First-principles data

GGA-PBE run on rock-salt CHf in Fm-3m finished: unit cell volume = 100.4 Å³, number of atoms in the cell = 8